Calculated properties

LaNb$_6$Sn$_5$ intermetallic [R$\bar{3}$m, No. 166] by DFT-r2SCAN => Sn 5s electron count per atom (filled states) 1.3, E$_F$-referenced center of mass of the occupied Sn 5s partial DOS -7.62 eV, Sn 5p electron count per atom (filled states) 2.8, E$_F$-referenced center of mass of the occupied Sn 5p partial DOS -2.64 eV
TlSrYCl6 [P-31c] by r2SCAN+rVV10 => average volume of thallium atoms by Bader partitioning 33.1 Å³, average volume of strontium atoms by Bader partitioning 19.1 Å³, average volume of yttrium atoms by Bader partitioning 13.9 Å³, average volume of chlorine atoms by Bader partitioning 36.3 Å³
SnAg$_2$TeS$_2$ [Imm2, No. 44], F at the Te position (F$_\text{Te}$) by r2SCAN+rVV10 with HSE06 band edges => charge-state transition level (+/0) referenced to the VBM 0.44 eV, charge-state transition level (+/0) under the CBM 0.49 eV, charge-state transition level (0/-) referenced to the VBM 0.55 eV, charge-state transition level (0/-) under the CBM 0.39 eV
cesium rubidium silver fluoride Cs$_3$RbAg$_2$F$_9$ [P$\bar{3}$m1, No. 164] by DFT-HSE06 => calculated bandgap energy 1.02 eV
tetragonal Nb$_5$Ge$_3$ by PBEsol+DMFT at 600 K with a fixed double counting => magnetic-ion contribution to the states at the poorer edge of the DMFT gap (0 if there is no gap or a wide band sets it) 0.00 %
BaMgPd$_2$Ag$_2$ intermetallic [P$\bar{3}$m1, No. 164] by DFT-r2SCAN (remark: without LO-TO splitting) => top zone-centre optical mode 186 cm^-1
coesite (SiO2) [C2/c], interstitial Li by r2SCAN with HSE06 band edges (remark: further charges may be stable) => zero-phonon line (ZPL) for hole capture at q = 0 6.33 eV, structural relaxation energy after a defect of charge 0 captures a hole 3.06 eV, ⟨ħω⟩ (h⁺ capture, initial q = 0) 66 meV, lower limit on the Huang–Rhys factor for hole capture by a center of charge 0 46.4, ΔE$_b$ (classical, nonradiative hole capture, q = 0) 0.87 eV, luminescence band maximum for radiative capture of a hole by the defect with charge 0 3.26 eV
TlCaZrF7 [Cmcm] by DFT-r2SCAN => average volume per atom 16.4 Å3/atom